First-principles data

Na2Ag2Br3I (C2) by DFT (r2SCAN) → density ρ 3.828 g/cm^3, ⟨d_NN⟩ 2.755 Å, cell length a 14.41 Å, cell parameter along the b axis 6.556 Å, c 6.344 Å, lattice parameter β (conventional cell) 114.6 deg